First-principles data

Q: What does r2SCAN give for Al2Ca5Si3O14 [P1]?
A: The total moment μ_tot is 0.00 μB per formula unit.